formula  space group  method  result  observed
Rb2Cd3O4  C2/c  r²SCAN shifted to the HSE06 gap  zero-frequency electronic refractive index 1.97; high-frequency dielectric constant 3.87; refractive index n (λ = 589 nm) 2.26; birefringence in the long-wavelength limit 0.019; birefringence at 589 nm 0.114; direct absorption onset at α = 1 μm⁻¹ 2.09 eV  -
monoclinic Cl6MgV2  No. 12  r²SCAN+U+rVV10 shifted to the HSE06 gap  zero-frequency electronic refractive index 1.81; high-frequency dielectric constant 3.27; refractive index n (λ = 589 nm) 1.84; birefringence in the long-wavelength limit 0.059; birefringence at 589 nm 0.066; constringence 43  -
monoclinic Cs2F4Ge  No. 11  r²SCAN shifted to the HSE06 gap  zero-frequency electronic refractive index 1.45; high-frequency dielectric constant 2.10; refractive index n (λ = 589 nm) 1.46; birefringence in the long-wavelength limit 0.017; birefringence at 589 nm 0.020; constringence 42  -
orthorhombic Bi2S4Sr  No. 63  r²SCAN shifted to the HSE06 gap + spin-orbit coupling  zero-frequency electronic refractive index 3.43; high-frequency dielectric constant 11.8; refractive index n (λ = 589 nm) 4.10; birefringence in the long-wavelength limit 0.303; birefringence at 589 nm 0.390; direct absorption onset at α = 1 μm⁻¹ 1.00 eV  -
monoclinic B2Cs4O5  No. 8  r²SCAN shifted to the HSE06 gap  zero-frequency electronic refractive index 1.65; high-frequency dielectric constant 2.73; refractive index n (λ = 589 nm) 1.67; birefringence in the long-wavelength limit 0.030; birefringence at 589 nm 0.033; constringence 46  -
RbMnBrCl2  R-3m  r²SCAN+U+rVV10 shifted to the HSE06 gap  zero-frequency electronic refractive index 1.76; high-frequency dielectric constant 3.08; refractive index n (λ = 589 nm) 1.79; birefringence in the long-wavelength limit 0.015; birefringence at 589 nm 0.015; constringence 35  -
monoclinic Cl8CsPu2Tl  No. 10  r²SCAN+rVV10 shifted to the HSE06 gap  zero-frequency electronic refractive index 1.69; high-frequency dielectric constant 2.87; refractive index n (λ = 589 nm) 1.72; birefringence in the long-wavelength limit 0.097; birefringence at 589 nm 0.105; constringence 44  -
monoclinic CaNa2O4Pu  No. 10  r²SCAN shifted to the HSE06 gap  zero-frequency electronic refractive index 1.84; high-frequency dielectric constant 3.38; refractive index n (λ = 589 nm) 1.87; birefringence in the long-wavelength limit 0.160; birefringence at 589 nm 0.176; constringence 33  -
LiMoBr6  C2/m  r²SCAN+U+rVV10 shifted to the HSE06 gap  zero-frequency electronic refractive index 2.84; high-frequency dielectric constant 8.07; refractive index n (λ = 589 nm) 2.22; birefringence in the long-wavelength limit 0.533; birefringence at 589 nm 1.204; direct absorption onset at α = 1 μm⁻¹ 1.19 eV  -
mullite-type Al2Bi2Fe2O9  -  r²SCAN+U shifted to the HSE06 gap  zero-frequency electronic refractive index 2.05; high-frequency dielectric constant 4.21; refractive index n (λ = 589 nm) 2.12; birefringence in the long-wavelength limit 0.014; birefringence at 589 nm 0.016; constringence 22  -
rhombohedral BiTe3Y  No. 160  r²SCAN+rVV10 shifted to the HSE06 gap  zero-frequency electronic refractive index 3.72; high-frequency dielectric constant 13.8; refractive index n (λ = 589 nm) 4.68; birefringence in the long-wavelength limit 0.156; birefringence at 589 nm 0.248; direct absorption onset at α = 1 μm⁻¹ 1.41 eV  -
RbOsOCl4  C2/m  r²SCAN+rVV10 shifted to the HSE06 gap  zero-frequency electronic refractive index 2.53; high-frequency dielectric constant 6.38; birefringence in the long-wavelength limit 1.013; birefringence at 589 nm 3.640; direct absorption onset at α = 1 μm⁻¹ 1.51 eV  -
monoclinic Ba2O6PrW  No. 12  r²SCAN+U shifted to the HSE06 gap  zero-frequency electronic refractive index 2.19; high-frequency dielectric constant 4.82; refractive index n (λ = 589 nm) 2.33; birefringence in the long-wavelength limit 0.043; birefringence at 589 nm 0.144; direct absorption onset at α = 1 μm⁻¹ 2.46 eV  -
trigonal AcO8P2Sc  No. 164  r²SCAN shifted to the HSE06 gap  zero-frequency electronic refractive index 1.70; high-frequency dielectric constant 2.88; refractive index n (λ = 589 nm) 1.71; birefringence in the long-wavelength limit 0.033; birefringence at 589 nm 0.033; constringence 61  -
triclinic C15H11F2NO  No. 2  r²SCAN+rVV10 shifted to the HSE06 gap  zero-frequency electronic refractive index 1.79; high-frequency dielectric constant 3.22; refractive index n (λ = 589 nm) 1.86; birefringence in the long-wavelength limit 0.252; birefringence at 589 nm 0.294; constringence 15  -
cubic F6Hg2Ni2O  No. 227  r²SCAN+U shifted to the HSE06 gap  zero-frequency electronic refractive index 1.83; high-frequency dielectric constant 3.33; refractive index n (λ = 589 nm) 1.88; direct absorption onset at α = 1 μm⁻¹ 3.38 eV; computed absorption onset energy minus bandgap 1.27 eV; direct absorption onset at α = 10 μm⁻¹ 4.38 eV  -
tetragonal GeO4Po  No. 141  r²SCAN shifted to the HSE06 gap + spin-orbit coupling  zero-frequency electronic refractive index 2.28; high-frequency dielectric constant 5.22; refractive index n (λ = 589 nm) 2.40; birefringence in the long-wavelength limit 0.044; birefringence at 589 nm 0.025; constringence 14  -
IBrCl  P1  r²SCAN+rVV10 shifted to the HSE06 gap  zero-frequency electronic refractive index 2.49; high-frequency dielectric constant 6.22; refractive index n (λ = 589 nm) 3.11; birefringence in the long-wavelength limit 1.026; birefringence at 589 nm 2.094; direct absorption onset at α = 1 μm⁻¹ 2.41 eV  -
monoclinic Cr2K4O7  No. 5  r²SCAN+U shifted to the HSE06 gap  zero-frequency electronic refractive index 1.92; high-frequency dielectric constant 3.70; refractive index n (λ = 589 nm) 2.25; birefringence in the long-wavelength limit 0.323; birefringence at 589 nm 0.981; direct absorption onset at α = 1 μm⁻¹ 2.38 eV  -
monoclinic B2Li3O6Y  No. 14  r²SCAN shifted to the HSE06 gap  zero-frequency electronic refractive index 1.65; high-frequency dielectric constant 2.72; refractive index n (λ = 589 nm) 1.66; birefringence in the long-wavelength limit 0.047; birefringence at 589 nm 0.048; constringence 65  -
tetragonal GdKNaO5Ta  No. 129  r²SCAN shifted to the HSE06 gap  zero-frequency electronic refractive index 1.84; high-frequency dielectric constant 3.37; refractive index n (λ = 589 nm) 1.86; birefringence in the long-wavelength limit 0.009; birefringence at 589 nm 0.011; constringence 44  -
BiInS  Pnma  r²SCAN+rVV10 shifted to the HSE06 gap  zero-frequency electronic refractive index 3.41; high-frequency dielectric constant 11.6; refractive index n (λ = 589 nm) 4.06; birefringence in the long-wavelength limit 0.065; birefringence at 589 nm 0.343; direct absorption onset at α = 1 μm⁻¹ 1.34 eV  -
rhombohedral Br6IrKNa2  No. 146  r²SCAN+rVV10 shifted to the HSE06 gap  zero-frequency electronic refractive index 1.87; high-frequency dielectric constant 3.50; refractive index n (λ = 589 nm) 1.93; birefringence in the long-wavelength limit 0.010; birefringence at 589 nm 0.015; constringence 19  -
tetragonal F4Hf  No. 141  r²SCAN shifted to the HSE06 gap  zero-frequency electronic refractive index 1.59; high-frequency dielectric constant 2.53; refractive index n (λ = 589 nm) 1.60; birefringence in the long-wavelength limit 0.033; birefringence at 589 nm 0.034; constringence 92  F4Hf (C2/c): size of the birefringence 0.04 (at 589 nm)